Simulation summary

UO2Br2 (Cmmm) | r2SCAN+rVV10 | cell volume (10 atoms): 249.2 Å³
Li3SbS4 (P-43m) | SCAN+rVV10 | cell volume (8 atoms): 169.6 Å³ | volume per atom: 21.21 Å³
Al2Ag3Ni2Nb (P3m1) | PET-OMat-S (machine-learned potential) | cell volume (Z = 1): 126.1 Å³
LaCsP4O12 (P2_1) | rVV10 | cell volume: 596.5 Å³ | number of formula units Z: 2
Pb2GeSn (P3m1) | HSE06 | cell volume (8 atoms): 280.3 Å³
WPaTlO6 (Imma) | r2SCAN | cell volume (Z = 4): 637.9 Å³
NbBiCs4Br4Cl8 (C2/m) | MACE-MPA-0 (machine-learned potential) | cell volume (Z = 2): 1462 Å³
Lu3HfCN3 (R3m) | r2SCAN | cell volume (hexagonal axes, Z = 3): 314.4 Å³ | volume per atom: 13.10 Å³
WHfC (P3m1) | PBEsol | cell volume: 41.33 Å³ | number of formula units Z: 1 | volume per atom: 13.78 Å³
GaLiNiSr (R3m) | PBEsol | cell volume (hexagonal axes): 243.3 Å³ | number of atoms in the cell: 12
Na3LaO4 (P6_3/mmc) | r2SCAN | cell volume (16 atoms): 226.2 Å³
ZnFe6Si (P2/m) | PBE | cell volume: 94.34 Å³ | number of formula units Z: 1 | volume per atom: 11.79 Å³
MoW3N4 (P-6m2) | PET-OMAD-S (machine-learned potential) | cell volume: 80.40 Å³ | number of atoms in the cell: 8
Sr2AlNbO6 (Fm-3m) | HSE06 | cell volume (Z = 4): 469.2 Å³
L12 CuPt3 | r2SCAN | cell volume (Z = 1): 57.66 Å³ | volume per atom: 14.41 Å³
Cd7SeSTe5 (Cm) | Stillinger-Weber (force field) | cell volume (Z = 2): 885.0 Å³
GeSi2O6 (C2) | PBEsol | cell volume (Z = 2): 235.3 Å³
W2Ta (P-3m1) | PBE | cell volume (3 atoms): 50.15 Å³ | volume per atom: 16.72 Å³
AlFeLu (Amm2) | r2SCAN | cell volume (24 atoms): 416.9 Å³ | volume per atom: 17.37 Å³
Mo3CaP (P-6m2) | r2SCAN | cell volume: 854.5 Å³ | number of atoms in the cell: 45
SnTiBa2O6 (Fm-3m) | MACE-MPA-0 (machine-learned potential) | cell volume: 550.7 Å³ | number of atoms in the cell: 40
AgPd3Al3 (Imm2) | PBEsol | cell volume: 208.1 Å³ | number of atoms in the cell: 14
MoCuSe4 (P-1) | r2SCAN | cell volume: 250.2 Å³ | number of formula units Z: 2
GeTiO3 (R-3) | LDA | cell volume (hexagonal axes): 394.1 Å³ | number of atoms in the cell: 30
ZnCd3S4 (Cm) | MACE-MPA-0 (machine-learned potential) | cell volume: 394.4 Å³ | number of atoms in the cell: 16
In2ZnGeAs4 (I-42m) | HSE06 | cell volume (Z = 2): 407.1 Å³ | volume per atom: 25.44 Å³
WKCsSe4 (P2_1/m) | r2SCAN+rVV10 | cell volume: 468.9 Å³ | number of atoms in the cell: 14
GaFe6Si (P-6m2) | N12 | cell volume (8 atoms): 90.18 Å³
Mg5Pt4Ag (P4/mmm) | r2SCAN | cell volume (Z = 1): 159.7 Å³ | volume per atom: 15.97 Å³
ZnAs2Cl2 (P2/m) | rev-vdW-DF2 | cell volume (10 atoms): 253.9 Å³
AlNiTa4 (P4/nbm) | r2SCAN | cell volume (12 atoms): 195.5 Å³ | volume per atom: 16.29 Å³
NaCsGe2F6 (Pm) | LDA | cell volume (10 atoms): 201.8 Å³